First-principles data

crystal & space group & functional & relative increase in electrical resistivity with temperature at 300 K [% per K] & 77 K resistivity [uOhm cm] & 8 nm wire resistivity at 300 K along the best of three axes [uOhm cm] & current-weighted carrier mean free path ℓ (300 K) [nm] & Drude lifetime τ$_D$ at T = 300 K [fs] & κ$_e$ (Wiedemann–Franz, 300 K) [W/mK] \\
\hline
cubic ScPd$_6$O$_8$ & Fm-3m & r2SCAN & 0.38 & 12 & 120 & 5.4 & 30 & 10 \\
tetragonal Pt$_4$Si & P4/nmm & r2SCAN & 0.35 & 2.3 & 22 & 11 & 14 & 63 \\